According to GGA-PBEsol, intermetallic VPd (P4/mmm) has a net magnetic moment of 0.00 μB/formula unit.